r²SCAN+rVV10 run on CdMn2Br6, sheet finished: maximum local spin moment = 4.614 μB
r²SCAN+rVV10 run on trigonal Ni2SrF6(11-20) surface (P-31m), film thickness 5.2 Å finished: maximum local spin moment = 1.709 μB
HSE12 run on orthorhombic Gd2S3(001) surface (Pnma), film thickness 7.5 Å finished: maximum local spin moment = 7.016 μB
DD-r²SCANH run on tetragonal Ga2MnS4 (I-4) finished: maximum local spin moment = 4.494 μB
PBEsol+SOC run on monoclinic Gd2O3 finished: maximum local spin moment = 6.741 μB, maximum magnitude of the site-projected orbital moment = 0.016 μB
EV93 run on monoclinic VHf2NaF11 (C2/m) finished: maximum local spin moment = 2.705 μB
PBEsol+U run on FeZn3O4 (Amm2), spins 120° spiral finished: maximum local spin moment = 3.733 μB, relative energy ΔE (FM start = 0) = -8.268 meV per Fe atom
r²SCAN+rVV10 run on Cd2CoC10N4O8H14Cl4 (P-1) finished: maximum local spin moment = 2.671 μB
DFT-HSE06 run on tetragonal CaCs2Cl2I2 (I4/mmm), S at the Cl position (S_Cl), site fraction 1/10 (remark: doubtful) finished: maximum local spin moment = 0.722 μB
N12 run on orthorhombic FeLiN(100) surface (Pmn2_1), film thickness 4.3 Å finished: maximum local spin moment = 2.012 μB
SOGGA run on orthorhombic Cr2O3(010) surface (Immm), film thickness 7.7 Å (remark: not the ground state) finished: maximum local spin moment = 2.886 μB
DFT-r2SCAN run on monoclinic TlLa2NaTe4 (P2/m), Cd at the Tl position (Cd_Tl), site fraction 1/4 finished: maximum local spin moment = 0.412 μB